When CuSr2SO2 (space group Immm) is calculated with MS-PBEl (remark: doubtful: it includes the strain energy of another functional's geometry), the formation energy from the elements is -1.61 eV/atom.
When Mg7BeSe8 (space group P3m1) is calculated with PET-OMat-S+D3(BJ) (machine-learned potential), the formation energy from the elements is -1.15 eV/atom.
When CuLi4Si (space group P4/mmm) is calculated with PET-OMat-S (machine-learned potential), the formation energy from the elements is 0.14 eV/atom.
We ran r2SCAN on CaCs2P2O6 (space group R-3m) and found that its formation energy from the elements is -2.62 eV/atom.
We ran PBEsol on V3Ti2LiO12 (space group Cmcm) and found that its formation energy from the elements is -2.59 eV/atom.
When In6Pt (space group P4/mmm) is calculated with BEEF-vdW, the formation energy from the elements is -0.12 eV/atom.
When AlZnZr2 (space group I4/mmm) is calculated with TM, the formation energy from the elements is -0.36 eV/atom.
We ran PBEsol on PdCu2Sb2 (space group Pmn21) and found that its formation energy from the elements is -0.19 eV/atom.
When Rh6RuNi5 (space group Cmmm) is calculated with r2SCAN, the formation energy from the elements is 0.05 eV/atom.
We ran r2SCAN+rVV10 on K16Cd8Te15 (space group C2) and found that its formation energy from the elements is -0.99 eV/atom.
When CoRhCaP2 (space group I-4m2) is calculated with MS-PBEl, the formation energy from the elements is -0.83 eV/atom.
We ran HSE06 on Zn4S2SeTe (space group Aem2) and found that its formation energy from the elements is -0.81 eV/atom.
We ran AM05 on Pt2Ca2Mg (space group Immm) and found that its formation energy from the elements is -0.78 eV/atom.
We ran r2SCANh on BaTe3 (space group P-421m) and found that its formation energy from the elements is -1.10 eV/atom.
We ran r2SCAN on MnCoP (space group Pnma) and found that its formation energy from the elements is -0.64 eV/atom.
When CaBi2O7B2 (space group P63/m) is calculated with r2SCAN+rVV10, the formation energy from the elements is -2.31 eV/atom.
We ran r2SCAN on SrCd2Ge2 (space group I4/mmm) and found that its formation energy from the elements is -0.36 eV/atom.
We ran r2SCAN+rVV10 on C6H6Br2Cl2CuN4 (space group P21/c) and found that its formation energy from the elements is -0.09 eV/atom.
We ran r2SCAN on Ga6NP4As (space group P3m1) and found that its formation energy from the elements is -0.38 eV/atom.
We ran r2SCAN on HfAgGa (space group P-6m2) and found that its formation energy from the elements is -0.26 eV/atom.
When YNi2Ga3 (space group Cmcm) is calculated with r2SCAN, the formation energy from the elements is -0.58 eV/atom.
When Pt2PdRu (space group R-3m) is calculated with r2SCAN, the formation energy from the elements is 0.00 eV/atom.
When ErSmS2Br2 (space group Pmm2) is calculated with r2SCAN+rVV10, the formation energy from the elements is -2.28 eV/atom.
We ran r2SCAN+rVV10 on K3CuAu2Cl9 (space group P-3m1) and found that its formation energy from the elements is -1.25 eV/atom.